DFT results

* Ni5 Si2 (No. 66): DFT (PBEsol) formation energy -0.5 eV/atom [experiment: Ni5 Si2 (P321): formation enthalpy = -0.447 eV/atom (298 K)]